| formula | space group | functional | remark | result |
|---|---|---|---|---|
| TiAlB4 | Immm | r2SCAN | - | unit-cell volume 101.9 Å³; number of atoms in the cell 12 |
| Zn4Se2STe | I-42m | PBEsol | - | unit-cell volume 365.6 Å³; number of atoms in the cell 16 |
| CaLa5 | C2/m | r2SCAN | - | unit-cell volume 453.4 Å³; number of atoms in the cell 12 |
| Mg2ZnS3 | Cc | HSE06 | - | unit-cell volume 522.5 Å³; number of atoms in the cell 24; volume per atom 21.77 Å³ |
| PbICl | Pnma | r2SCAN | - | unit-cell volume 391.4 Å³; number of formula units Z 4 |
| Zr3MoSi2Ge2 | Pmm2 | SCAN+rVV10 | - | unit-cell volume (Z = 1) 140.6 Å³ |
| Ba2LaTaO6 | R-3 | r2SCAN | - | unit-cell volume (hexagonal axes) 485.9 Å³; number of formula units Z 3; volume per atom 16.20 Å³ |
| Zr2CrIr | Cmmm | PBEsol | doubtful: it relaxed to a cell whose proportions differ from the given one's by over 8% | unit-cell volume 135.0 Å³; number of formula units Z 2 |
| SiO2 | Imma | non-SCC DFTB (tight binding) | - | unit-cell volume (Z = 8) 428.8 Å³ |
| NaLi3CdGe2TeSe6 | Cc | r2SCAN+rVV10 | - | unit-cell volume (56 atoms) 1452 Å³; volume per atom 25.92 Å³ |
| SrSi | Cmcm | MACE-MPA-0 (machine-learned potential) | - | unit-cell volume (Z = 4) 219.4 Å³ |
| Mn3Co | Pm-3m | r2SCAN | doubtful | unit-cell volume 41.04 Å³; number of formula units Z 1; volume per atom 10.26 Å³ |
| MgZn5O6 | P3m1 | PBE | - | unit-cell volume 148.4 Å³; number of atoms in the cell 12 |
| Nb5Cu | P4/mmm | r2SCAN+rVV10 | - | unit-cell volume 100.9 Å³; number of atoms in the cell 6 |
| Cs2Cd3Te4 | Ibam | HSEsol | - | unit-cell volume 1354 Å³; number of formula units Z 4; volume per atom 37.62 Å³ |
| K2HOBr | P2_1/m | r2SCAN | - | unit-cell volume 228.8 Å³; number of formula units Z 2 |
| Zr2TiV6Mn3 | Immm | MACE-MPA-0 (machine-learned potential) | - | unit-cell volume 342.4 Å³; number of atoms in the cell 24 |
| Cd3Zn3S5Se | P3m1 | Stillinger-Weber (force field) | - | unit-cell volume 271.3 Å³; number of atoms in the cell 12; volume per atom 22.61 Å³ |
| Hf5O9S | Pca21 | r2SCAN | - | unit-cell volume 718.8 Å³; number of formula units Z 4; volume per atom 11.98 Å³ |
| In2Al3N5 | R-3m | r2SCAN | - | unit-cell volume (hexagonal axes) 299.8 Å³; number of formula units Z 3 |
| Bi8CuSi7O28 | P1 | r2SCAN | - | unit-cell volume 599.7 Å³; number of atoms in the cell 44 |
| In2SnO | P6_3/mmc | r2SCAN | - | unit-cell volume 164.6 Å³; number of formula units Z 2; volume per atom 20.57 Å³ |
| SbPS3 | Pmn2_1 | r2SCAN+D3(BJ) | - | unit-cell volume (20 atoms) 460.4 Å³ |
| SiGeC4N8 | P-43m | PET-OMAD-S (machine-learned potential) | - | unit-cell volume 310.6 Å³; number of atoms in the cell 14; volume per atom 22.18 Å³ |
| C13H16Ru | P-1 | r2SCAN+rVV10 | - | unit-cell volume 492.0 Å³; number of atoms in the cell 60; volume per atom 8.200 Å³ |
| Ni3Si | Fm-3m | r2SCAN+rVV10 | - | unit-cell volume 166.7 Å³; number of atoms in the cell 16 |
| BaSr3Mg4Ag4 | Amm2 | PET-OMat-S (machine-learned potential) | - | unit-cell volume (24 atoms) 711.3 Å³ |
| CaZnCu | P4/nmm | MACE-MPA-0 (machine-learned potential) | - | unit-cell volume 126.6 Å³; number of formula units Z 2 |
| ZnSnO3 | C2/m | PBE | - | unit-cell volume 255.1 Å³; number of formula units Z 4; volume per atom 12.75 Å³ |
| PdAg4Zn5 | P4/mmm | r2SCAN+SOC | - | unit-cell volume (10 atoms) 151.7 Å³ |
| In2PI | P-6m2 | LDA | - | unit-cell volume (Z = 2) 268.6 Å³; volume per atom 33.58 Å³ |
| CdZn6S7 | R3m | PET-OMat-S (machine-learned potential) | - | unit-cell volume (hexagonal axes, Z = 3) 881.5 Å³ |